| compound | space group | system | expt. | method | remark | result |
|---|---|---|---|---|---|---|
| Cu2CdO4 | P2/c, No. 13 | - | - | r2SCAN+rVV10 | - | shear modulus G 27 GPa; elastic modulus 73 GPa |
| amorphous Co63Ni23Nb14 | - | - | - | r2SCAN meta-GGA | a learned potential made the glass | density d 8.93 g/cm³ |
| Y2CuAu | P21/m, No. 11 | - | - | r2SCAN meta-GGA | - | magnetic moment 0.00 Bohr magnetons per atom |
| BaNiTiO4 | P1, No. 1 | - | - | r2SCAN+U | - | magnetic moment 0.00 Bohr magnetons per atom |
| MnPtSi | Pnma, No. 62 | - | - | r2SCAN meta-GGA | - | free-carrier plasma frequency 3.66 eV; RMS Fermi velocity 4.36 ×10⁵ m/s; ρ·λ 18.3 ×10⁻¹⁶ Ω m²; minimum plasma energy ħω_p 3.16 eV; largest intraband plasma frequency 4.09 eV; figure of merit ρλ along the optimal transport axis 13.7 ×10⁻¹⁶ Ω m² |
| cubic zinc telluride (110) on a hexagonal Ba4Ta2O9 (10-10) substrate | - | - | - | r2SCAN+rVV10 with HSE06 band edges | - | ΔE_v (ZnTe relative to Ba4Ta2O9) 1.54 eV; ΔE_c (ZnTe relative to Ba4Ta2O9) -2.02 eV |
| ordered NaBa0.5Sr0.5Sb | P-4m2, No. 115 | lattice parameters set to Na2BaSrAs2 values | - | PET-OMAD-S (machine-learned potential) | without LO-TO splitting | top zone-centre optical mode 186 cm^-1 |
| TiPSe | Immm, No. 71 | - | - | DFT (PBEsol) | without LO-TO splitting | top zone-centre optical mode 401 cm^-1 |
| CaHgO2 | R-3m, No. 166 | - | - | DD-RSH-CAM with spin-orbit coupling | - | calculated VBM–CBM gap 5.16 eV |
| Ag4RuO5 | P-1, No. 2 | - | - | r2SCAN meta-GGA | - | ρ_calc 7.40 g/cm³; cohesive energy per atom 3.66 eV per atom |
| Ba4Hf3O10 | I4/mmm, No. 139 | - | - | r2SCAN meta-GGA | - | E_above_hull 0.0 meV atom⁻¹; cohesive energy per atom 6.83 eV per atom; ρ_calc 7.86 g/cm³; DFT+SOC formation energy -3.558 eV per atom |
| CuAu (101)/zinc blende-structured boron arsenide (110) | - | - | - | r2SCAN+rVV10 with HSE06 band edges | - | Schottky barrier to the conduction band 1.54 eV |
| BiTa7O19 | P-6c2, No. 188 | 300 K | - | r2SCAN meta-GGA | - | κ_L,a 1.3 W/(m·K); κ_L,b 1.3 W/(m·K) |
| Ba6Pd2PtAu | R3, No. 146 | - | - | r2SCAN meta-GGA | - | C15 0.9 GPa |
| FeGe2 | P42/mnm | - | FeGe2 (tetragonal, I4/mcm): density = 7.7 g/cm³ | r2SCAN meta-GGA | - | shear modulus G 66.9 GPa; elastic modulus 164 GPa; Poisson's ratio σ 0.22; ρ_calc 6.71 g/cm³; bulk modulus 98.5 GPa; universal anisotropy index (5G_V/G_R + K_V/K_R − 6) 3.8 |
| Cd4OS3 | Pmn21 | (010) surface, ending in Cd2S2 over CdO, from the bulk band edges | - | r2SCAN meta-GGA | - | surface IP 6.41 eV |